crystal	symmetry	functional	result
tetragonal ZnGa₂Al₉	P4/mmm	r²SCAN	⟨q_Bader⟩(Zn) -0.61 e; ⟨q_Bader⟩(Ga) -0.89 e; ⟨q_Bader⟩(Al) 0.27 e
monoclinic In₃SbTe₆	P2₁/m	r²SCAN+rVV10	⟨q_Bader⟩(In) 0.84 e; ⟨q_Bader⟩(Sb) 0.55 e; ⟨q_Bader⟩(Te) -0.51 e
tetragonal NaAgThBr₆	P4₂nm	r²SCAN+rVV10	⟨q_Bader⟩(Na) 0.87 e; ⟨q_Bader⟩(Ag) 0.57 e; ⟨q_Bader⟩(Th) 2.47 e; ⟨q_Bader⟩(Br) -0.65 e
tetragonal Ni₂RhZn	I4/mmm	r²SCAN	⟨q_Bader⟩(Ni) 0.02 e; ⟨q_Bader⟩(Rh) -0.42 e; ⟨q_Bader⟩(Zn) 0.38 e
orthorhombic BaEuMgTe₃	Cmcm	r²SCAN+rVV10	⟨q_Bader⟩(Ba) 1.44 e; ⟨q_Bader⟩(Eu) 1.39 e; ⟨q_Bader⟩(Mg) 1.59 e; ⟨q_Bader⟩(Te) -1.47 e
orthorhombic Ba₄AgZn₃	Pmm2	r²SCAN	⟨q_Bader⟩(Ba) 1.01 e; ⟨q_Bader⟩(Ag) -1.19 e; ⟨q_Bader⟩(Zn) -0.95 e
LiSrPu2N4	Cmcm	r²SCAN	⟨q_Bader⟩(Li) 0.84 e; ⟨q_Bader⟩(Sr) 1.50 e; ⟨q_Bader⟩(Pu) 2.04 e; ⟨q_Bader⟩(N) -1.61 e
TlHgCl3	Pnma	r²SCAN+rVV10	⟨q_Bader⟩(Tl) 0.77 e; ⟨q_Bader⟩(Hg) 0.92 e; ⟨q_Bader⟩(Cl) -0.57 e
tetragonal NaAcTiO₄	P4/nmm	r²SCAN	⟨q_Bader⟩(Na) 0.89 e; ⟨q_Bader⟩(Ac) 2.24 e; ⟨q_Bader⟩(Ti) 2.25 e; ⟨q_Bader⟩(O) -1.35 e
NaInTe	Cmcm	r²SCAN+rVV10	⟨q_Bader⟩(Na) 0.85 e; ⟨q_Bader⟩(In) 0.26 e; ⟨q_Bader⟩(Te) -1.11 e
orthorhombic Mg₃Pd₂In₉	Immm	r²SCAN	⟨q_Bader⟩(Mg) 1.46 e; ⟨q_Bader⟩(Pd) -1.00 e; ⟨q_Bader⟩(In) -0.26 e
monoclinic ScHfNiSi₂	C2/m	r²SCAN	⟨q_Bader⟩(Sc) 1.55 e; ⟨q_Bader⟩(Hf) 1.37 e; ⟨q_Bader⟩(Ni) -0.89 e; ⟨q_Bader⟩(Si) -1.01 e
tetragonal FeCo₂Ir₉	P4/mmm	r²SCAN	⟨q_Bader⟩(Fe) 0.92 e; ⟨q_Bader⟩(Co) 0.64 e; ⟨q_Bader⟩(Ir) -0.25 e
monoclinic C₉H₁₂INO₃	P2₁	r²SCAN+rVV10	⟨q_Bader⟩(C) 0.19 e; ⟨q_Bader⟩(H) 0.27 e; ⟨q_Bader⟩(O) -1.28 e; ⟨q_Bader⟩(N) -1.18 e; ⟨q_Bader⟩(I) 0.10 e
triclinic C₁₂H₁₁Cl₂N₃Zn	P-1	r²SCAN+rVV10	⟨q_Bader⟩(Zn) 1.19 e; ⟨q_Bader⟩(C) 0.21 e; ⟨q_Bader⟩(N) -1.34 e; ⟨q_Bader⟩(H) 0.15 e; ⟨q_Bader⟩(Cl) -0.68 e
tetragonal CuAlGeS₄	I-4	r²SCAN	⟨q_Bader⟩(Cu) 0.55 e; ⟨q_Bader⟩(Al) 2.33 e; ⟨q_Bader⟩(Ge) 1.41 e; ⟨q_Bader⟩(S) -1.07 e
triclinic C₁₁H₁₃ClN₂O₅S	P-1	r²SCAN+rVV10	⟨q_Bader⟩(C) 0.17 e; ⟨q_Bader⟩(H) 0.08 e; ⟨q_Bader⟩(O) -0.97 e; ⟨q_Bader⟩(N) -0.48 e; ⟨q_Bader⟩(S) 3.17 e; ⟨q_Bader⟩(Cl) -0.31 e
ZrFeCoSi2	I-4m2	r²SCAN	⟨q_Bader⟩(Zr) 1.74 e; ⟨q_Bader⟩(Fe) -0.64 e; ⟨q_Bader⟩(Co) -0.80 e; ⟨q_Bader⟩(Si) -0.15 e
rhombohedral NaTlGa₂Cl₈	R-3	r²SCAN+rVV10	⟨q_Bader⟩(Na) 0.89 e; ⟨q_Bader⟩(Tl) 0.82 e; ⟨q_Bader⟩(Ga) 1.65 e; ⟨q_Bader⟩(Cl) -0.63 e
CaNiBi2	P4/nmm	r²SCAN+rVV10	⟨q_Bader⟩(Ca) 1.37 e; ⟨q_Bader⟩(Ni) -0.35 e; ⟨q_Bader⟩(Bi) -0.51 e
tetragonal Nb₃Ru₄Zn	P4/mmm	r²SCAN	⟨q_Bader⟩(Nb) 1.22 e; ⟨q_Bader⟩(Ru) -0.98 e; ⟨q_Bader⟩(Zn) 0.25 e
rhombohedral KCd(NO₂)₃	R3	r²SCAN	⟨q_Bader⟩(K) 0.92 e; ⟨q_Bader⟩(Cd) 1.32 e; ⟨q_Bader⟩(N) 0.49 e; ⟨q_Bader⟩(O) -0.62 e
orthorhombic MgNiGe	Pnma	r²SCAN	⟨q_Bader⟩(Mg) 1.62 e; ⟨q_Bader⟩(Ni) -0.68 e; ⟨q_Bader⟩(Ge) -0.94 e
orthorhombic Sc₃SiC₃	Cmcm	r²SCAN	⟨q_Bader⟩(Sc) 1.71 e; ⟨q_Bader⟩(Si) 1.92 e; ⟨q_Bader⟩(C) -2.35 e